Calculated properties

grossular (Ca3Al2Si3O12), titanium atom occupying an aluminum lattice site; DD-RSH-CAM; trap level Et − Ev (1+/0) 4.46 eV; trap depth Ec − Et (1+/0) 4.72 eV; trap level Et − Ev (0/1-) 7.51 eV; trap depth Ec − Et (0/1-) 1.67 eV
RbNbO3 [P4mm], nitrogen atom occupying an oxygen lattice site, multiplicity 2, Wyckoff letter c, fractional position 0.5, 0, 0.6; hybrid DFT (HSE06); trap level Et − Ev (0/1-) 1.52 eV; trap depth Ec − Et (0/1-) 1.54 eV
α-SrCN2 [Pnma], interstitial N; hybrid DFT (HSE06); trap level Et − Ev (2-/3-) 4.22 eV; trap depth Ec − Et (2-/3-) 0.62 eV
zincblende CdSe, lithium atom occupying a cadmium lattice site; DD-RSH-CAM (remark: further charges may be stable); trap level Et − Ev (1+/1-) 0.42 eV; trap depth Ec − Et (1+/1-) 1.60 eV
Mg(NH3)2Cl2 [C2/m], lithium atom occupying a magnesium lattice site; hybrid DFT (HSE06) (remark: The perfect crystal gains by a distortion that a defect or a carrier set off in another calculation, so it is probably unstable at 0 K, and these numbers are for the undistorted form); trap level Et − Ev (0/1-) 0.90 eV; trap depth Ec − Et (0/1-) 5.47 eV
MgCd2S3 [Imm2], indium atom occupying a cadmium lattice site; hybrid DFT (HSE06) (remark: further charges may be stable); trap level Et − Ev (1+/0) 2.73 eV; trap depth Ec − Et (1+/0) 0.05 eV
ZrO2 [P42/nmc], argon interstitial; DD-RSH-CAM; trap level Et − Ev (4+/2+) 2.28 eV; trap depth Ec − Et (4+/2+) 4.38 eV; trap level Et − Ev (2+/0) 2.85 eV; trap depth Ec − Et (2+/0) 3.81 eV
C13H11ClCuN3 [Cmc21], sulfur atom occupying a chlorine lattice site; r2SCAN+rVV10 with HSE06 band edges (remark: further charges may be stable); trap level Et − Ev (0/1-) 1.71 eV; trap depth Ec − Et (0/1-) 0.76 eV
La3MgAlS7 [P63], missing aluminum atom; hybrid DFT (HSE06) (remark: further charges may be stable); trap level Et − Ev (3+/1+) 0.94 eV; trap depth Ec − Et (3+/1+) 2.43 eV; trap level Et − Ev (1+/1-) 1.37 eV; trap depth Ec − Et (1+/1-) 2.00 eV; trap level Et − Ev (1-/3-) 1.72 eV; trap depth Ec − Et (1-/3-) 1.65 eV
Mg2ZnS3 [Cc], lithium atom occupying a magnesium lattice site, crystallographic site 4a located at 0, 0.08, 0; r2SCAN with HSE06 band edges; trap level Et − Ev (0/1-) 1.02 eV; trap depth Ec − Et (0/1-) 3.07 eV
R-Nb2O5 [C2/m], chromium atom occupying a niobium lattice site; r2SCAN with HSE06 band edges; trap level Et − Ev (0/1-) 2.35 eV; trap depth Ec − Et (0/1-) 1.37 eV; trap level Et − Ev (1-/2-) 2.73 eV; trap depth Ec − Et (1-/2-) 1.00 eV
beta-Ga2O3 [C2/m], C on O's site next to Zn on Ga's site; PBE0; trap level Et − Ev (3+/0) 3.32 eV; trap level Et − Ev (0/1-) 3.44 eV; trap level Et − Ev (1-/2-) 4.50 eV